{"formula": "Fe6GaGe", "sg": "P-6m2", "xc": "GGA-PBEsol", "unit cell volume [Å³]": 92.07, "number of formula units Z": 1}